With r²SCAN+rVV10, we obtain for MoSeS [P-3m1, no. 164] a monolayer thickness between outermost atomic centers of 3.21 Å, a layer strain upon isolation from the bulk of 0.0 %, a basal spacing of the crystal of 6.44 Å and a shortest interlayer contact of 3.60 Å. With r²SCAN+rVV10, we obtain for cesium lithium aluminum phosphide (Cs2LiAlP2) [Ibam, no. 72] (remark: The free layer's ionisation energy lies outside the usual range, so it may be wrong) a monolayer thickness between outermost atomic centers of 5.92 Å, a basal spacing of the crystal of 8.24 Å and a shortest interlayer contact of 3.97 Å.